DFT results

B1 ScN
functional: LDA
DOS within ~0.4 eV of EF: 0.044 states/eV per atom

ordered Hf0.25Ti0.75Si (space group P2_1/m)
functional: WC
DOS within ~0.4 eV of EF: 0.380 states/eV per atom

ordered Si2.5Ge0.5C2 (space group Cm), N-on-C substitution (site 4 of 4), 8.33% N
functional: LDA
DOS within ~0.4 eV of EF: 0.126 states/eV per atom

Al (space group Fmmm)
functional: SCAN
DOS within ~0.4 eV of EF: 0.370 states/eV per atom

Ga4Al2N3P3 (space group Cm)
functional: PBEsol
remark: doubtful
DOS within ~0.4 eV of EF: 0.029 states/eV per atom

Au3W (space group Fm-3m)
functional: LDA
remark: doubtful
DOS within ~0.4 eV of EF: 0.866 states/eV per atom

HfTiCN (space group R3m), neutral C vacancy, 28-atom cell
functional: PBE
DOS within ~0.4 eV of EF: 0.299 states/eV per atom

Tl2MgY3 (space group P-3m1)
functional: LAK
DOS within ~0.4 eV of EF: 0.554 states/eV per atom

CsCl-type AlRu
functional: PBE
DOS within ~0.4 eV of EF: 0.755 states/eV per atom
Drude plasma energy ħω_p averaged over directions: 7.684 eV
bulk resistivity × MFP, directional mean: 5.625 10⁻¹⁶ Ω m²

VCrO3 (space group R3c)
functional: PBEsol
DOS within ~0.4 eV of EF: 0.434 states/eV per atom
spin polarization around the Fermi energy: -93.04 %
largest on-site spin moment: 1.940 Bohr magnetons

ordered W0.5Mo0.5Si2 (space group Cmme)
functional: optB88-vdW
DOS within ~0.4 eV of EF: 0.122 states/eV per atom

ordered HfSTe0.5Se0.5 (space group P3m1), 1 + 1 superlattice
functional: revPBE
DOS within ~0.4 eV of EF: 0.170 states/eV per atom

Cu12Sn3Sb (space group Pmm2), on the lattice of Ag12Sn3Sb
functional: PBEsol
DOS within ~0.4 eV of EF: 0.338 states/eV per atom

rock-salt NbC (space group Fm-3m)
functional: PBE
DOS within ~0.4 eV of EF: 0.355 states/eV per atom

OsSi (space group Pm-3m)
functional: PBEsol
DOS within ~0.4 eV of EF: 0.163 states/eV per atom
arithmetic mean of the Voigt and Reuss shear moduli: 141.3 GPa
E_Hill: 369.0 GPa
elastic constant C11: 615.9 GPa
elastic constant C12: 167.4 GPa
elastic constant C44: 102.8 GPa

α-MoB2 (space group P6/mmm)
functional: PBEsol
DOS within ~0.4 eV of EF: 0.466 states/eV per atom
arithmetic mean of the Voigt and Reuss shear moduli: 173.4 GPa
E_Hill: 440.9 GPa
elastic constant C11: 624.9 GPa
elastic constant C12: 141.5 GPa
elastic constant C13: 235.4 GPa
measured: MoB2 (phase not stated): Young's modulus = 569 GPa

Al4NiCoRu2 (space group R-3m), neutral Co antisite on the Ru site, 32-atom cell
functional: SCAN
remark: doubtful: the average over energy may be far from the value at the Fermi level itself, and can even change the other way
DOS within ~0.4 eV of EF: 0.250 states/eV per atom

AlTi (space group P-6m2), 3 + 3 superlattice
functional: PBEsol
DOS within ~0.4 eV of EF: 0.901 states/eV per atom
Drude plasma energy ħω_p averaged over directions: 4.345 eV
basal-plane Drude plasma energy ħω_p: 4.673 eV
Drude plasma frequency for light polarized along c: 3.599 eV
bulk resistivity × MFP, directional mean: 9.791 10⁻¹⁶ Ω m²
ρ0λ within the basal plane: 8.843 10⁻¹⁶ Ω m²

Cd3S2Se (space group P-3m1)
functional: PBEsol
DOS within ~0.4 eV of EF: 0.228 states/eV per atom

Mo3Cr (space group Fm-3m)
functional: LAK
DOS within ~0.4 eV of EF: 0.584 states/eV per atom
ΔE_mix vs. Im-3m Cr and Im-3m Mo: 61.65 meV per atom

AlRu4Si3 (space group Im-3m)
functional: WC
DOS within ~0.4 eV of EF: 0.247 states/eV per atom

NiCo2Ti3GeSi2 (space group Pm)
functional: PBE
DOS within ~0.4 eV of EF: 0.804 states/eV per atom
enthalpy of mixing ΔH_mix from the P-6 end members Ti3Co3GeSi2 and Ti3Ni3GeSi2: 3.992 meV per atom

MoTiN2 (space group P3m1), O-on-N substitution (site 2 of 4), 25% O
functional: PBE
remark: doubtful: the average over energy may be far from the value at the Fermi level itself, and can even change the other way
DOS within ~0.4 eV of EF: 0.517 states/eV per atom

PdPt3Si4 (space group Pm)
functional: PBE
DOS within ~0.4 eV of EF: 0.245 states/eV per atom

LiHg3 (space group P63/mmc), neutral H interstitial, under +1.2% of biaxial strain in the (0001) plane, 24-atom cell
functional: r2SCAN
DOS within ~0.4 eV of EF: 0.278 states/eV per atom

HfTaTe4 (space group P-3m1), neutral Hf vacancy, 24-atom cell
functional: PBE+D3(BJ)
DOS within ~0.4 eV of EF: 0.611 states/eV per atom

CuZnY2 (space group Fm-3m)
functional: PBE
remark: doubtful
DOS within ~0.4 eV of EF: 0.864 states/eV per atom

RuAl3Sc4 (space group Im-3m)
functional: r2SCAN
remark: doubtful
DOS within ~0.4 eV of EF: 0.415 states/eV per atom

epsilon-TiH2 (space group I4/mmm)
functional: TPSS
DOS within ~0.4 eV of EF: 0.376 states/eV per atom

NbSi6C5Ge2 (space group R3m)
functional: GFN1-xTB (tight binding)
DOS within ~0.4 eV of EF: 0.390 states/eV per atom

NbHfN2 (space group P3m1), neutral Nb vacancy, 36-atom cell
functional: PBE
remark: doubtful: the average over energy may be far from the value at the Fermi level itself, and can even change the other way
DOS within ~0.4 eV of EF: 0.340 states/eV per atom

ordered K0.25Li0.75 (space group Fm-3m)
functional: WC
DOS within ~0.4 eV of EF: 0.579 states/eV per atom